Calculated properties

| Formula | Space group | Method | Remark | Result |
|---|---|---|---|---|
| monoclinic SnEuS₂ | P2₁/c | r2SCAN+rVV10 | - | cell volume (16 atoms) 396.6 Å³; volume per atom 24.79 Å³ |
| tetragonal Ca₂SF₂ | I4/mmm | DFT-r2SCAN | - | cell volume (10 atoms) 165.4 Å³ |
| orthorhombic AgRhWV | Pmmm | MACE-MPA-0 (machine-learned potential) | doubtful: it relaxed to a cell whose proportions differ from the given one's by over 8% | cell volume 60.13 Å³; number of formula units Z 1 |
| orthorhombic RhFeZr₂ | Cmmm | BEEF-vdW | - | cell volume (Z = 4) 275.4 Å³ |